Simulation summary

In₄CuO₇ [C2/m] was studied in HSE, where its unit-cell volume (24 atoms) equals 327.9 Å³.